crystal, symmetry, method, result
Ca3AsN, Pm-3m, r²SCAN, electron–LO-phonon coupling constant αe 1.13; electron polaron binding energy 42 meV; electron polaron effective mass 0.43 m_0; valence-band Fröhlich constant 1.09; hole polaron binding energy 40 meV; polaron-renormalised hole mass 0.46 m_0
cubic thorium phosphide (Th3P4), I-43d, r²SCAN, electron–LO-phonon coupling constant αe 0.267; electron polaron binding energy 9.6 meV; electron polaron effective mass 0.33 m_0; average longitudinal optical (LO) phonon energy 36 meV
rhombohedral strontium indium phosphide (SrIn2P2), R-3m, r2SCAN+rVV10 and r2SCAN, electron–LO-phonon coupling constant αe 0.227; electron polaron binding energy 8.4 meV; electron polaron effective mass 0.11 m_0; valence-band Fröhlich constant 0.334; hole polaron binding energy 13 meV; polaron-renormalised hole mass 0.18 m_0
orthorhombic CaAl2SiN4, Pmn2_1, r²SCAN, electron–LO-phonon coupling constant αe 0.947; electron polaron binding energy 92 meV; electron polaron effective mass 0.51 m_0; valence-band Fröhlich constant 3.17; average longitudinal optical (LO) phonon energy 95 meV